[HSE06 fit to orders, Monte Carlo] NdCu3Fe4O12 (Im-3), couplings: orders-hse06, transition: Néel, kelvin: 300: Néel temperature from HSE06 energy mapping = 459 K